Computed values

When Ir3MnZr2Si4 (P-4m2, no. 115) is calculated with DFT (r2SCAN), the unit-cell volume (10 atoms) is 156.3 Å³.

When LaIBr2 (Cmc21, no. 36) is calculated with CHGNet 0.3.0+D3(BJ) (machine-learned potential) (remark: doubtful: it relaxed to a cell whose proportions differ from the given one's by over 8%), the unit-cell volume is 519.0 Å³ and the number of formula units Z is 4.

When Mg2Cd2SeTe3 (R3m) is calculated with PET-MAD-S 1.6 (machine-learned potential), the volume of the unit cell (hexagonal axes) is 785.0 Å³ and the number of atoms in the cell is 24.

When BeAuVO4 (I-4) is calculated with DFT (PBEsol), the cell volume is 178.3 Å³ and the number of formula units Z is 2.

When Hf5Y6N9 (R-3m, no. 166) is calculated with DFT (r2SCAN), the cell volume V (hexagonal axes, 60 atoms) is 870.6 Å³.

We ran DFT (r2SCAN) on ZnCu2GeSe3Te (Cm, no. 8) and found that its unit cell volume is 369.3 Å³, its number of atoms in the cell is 16 and its volume per atom is 23.08 Å³.

When Sn3SbAs4 (Cmmm) is calculated with DFT (r2SCAN), the cell volume V is 383.8 Å³ and the number of atoms in the cell is 16.

When Ba3Sr (Fm-3m) is calculated with DFT (PBEsol), the conventional cell volume is 902.5 Å³ and the number of formula units Z is 4.

We ran DFT (r2SCAN) on Ga6Rh6La4Na (Im-3m, no. 229) and found that its cell volume V (Z = 2) is 695.0 Å³ and its volume per atom is 20.44 Å³.

When InAuMg2S4 (Pmm2, no. 25) is calculated with AM05, the unit cell volume is 191.3 Å³ and the number of formula units Z is 1.

When SnNi9 (P-3m1, no. 164) is calculated with DFT (r2SCAN), the conventional cell volume (Z = 2) is 227.8 Å³.

We ran DFT (PBE) on Ga2InYO6 (R3, no. 146) and found that its volume of the unit cell (hexagonal axes, Z = 3) is 359.2 Å³.

We ran DFT (PBEsol) on Be3ZnS3Te (R3m) and found that its cell volume (hexagonal axes) is 413.7 Å³ and its number of formula units Z is 3.

We ran DFT (r2SCAN) on Hf10Si7 (P-31m, no. 162) and found that its cell volume is 307.0 Å³ and its number of formula units Z is 1.

We ran DFT (PBEsol) on Pt2Nb3Ta3 (Pmm2, no. 25) and found that its conventional cell volume is 135.3 Å³ and its number of formula units Z is 1.

When Tb4Ba3O9 (R32, no. 155) is calculated with DFT (r2SCAN), the unit-cell volume (hexagonal axes, Z = 3) is 829.9 Å³.